Computed values

With r²SCAN, we obtain for TaB (Cmcm) an energy below which phonons contribute half of the electrical resistivity at 77 K of 21 meV.
With PBEsol + spin-orbit coupling, we obtain for tetragonal TaW3 (P4/mmm, #123) an energy below which phonons contribute half of the electrical resistivity at 77 K of 19 meV.
With PBEsol, we obtain for monoclinic SrRh2As2 (P21/c, #14) an energy below which phonons contribute half of the electrical resistivity at 77 K of 11 meV.
Calculations on orthorhombic NbW5 (Cmmm, #65) with PBEsol + spin-orbit coupling yield an energy below which phonons contribute half of the electrical resistivity at 77 K of 20 meV.
With r²SCAN, we obtain for half-Heusler MgNiBi (F-43m, #216) an energy below which phonons contribute half of the electrical resistivity at 77 K of 12 meV.